{"compound": "pseudowollastonite-type NO2SiY(010)", "space_group": "C2/c", "system": "terminated by 4 O over Y, half a layer of Y and 2 Si, from the bulk band edges", "method": "HSE", "surface ionization energy [eV]": 6.02}